First-principles data

Compound, Space group, Case, Theory, Result
C3N6Sc2, "R-3c, #167", p-type transport, r2SCAN + SOC, maximum PF/τ at 300 K 40 ×10¹⁰ W/(m K² s); maximum PF/τ at 600 K 46 ×10¹⁰ W/(m K² s); maximum PF/τ at 900 K 44 ×10¹⁰ W/(m K² s)
CdCu2GeSe3Te, "Cm, #8", "substitutional Bi on the Te site, sublattice concentration 1/4", r²SCAN, M_tot per cell 0.923 Bohr magnetons; highest spin moment of any atom 0.169 Bohr magnetons